Calculated properties

| Crystal | Symmetry | Theory | Result |
|---|---|---|---|
| monoclinic FeTi₁₅S₃₂ | C2 | DFT (r2SCAN) | unit cell volume 1887 Å³; number of formula units Z 2; volume per atom 19.66 Å³ |
| HfCuGa | P63/mmc | DFT (PBEsol) | cell volume 94.15 Å³; number of atoms in the cell 6 |